Calculated properties

- La4Al2O9 [P21/c], temperature: 300: r2SCAN meta-GGA relative weight of four-phonon processes in the scattering of heat-conducting phonons at 300 K (r2SCAN Boltzmann transport) 11.2 %, phonon mean free path at 50% cumulative lattice thermal conductivity at 300 K (BTE, r2SCAN) 40.8 nm